orthorhombic Ag2CrGaF8 (#65); HSE06; magnetic moment: 3.0 μB per formula unit
Mg3HgTe4 (I-42m); r2SCAN+rVV10; magnetic moment: 0.00 μB per formula unit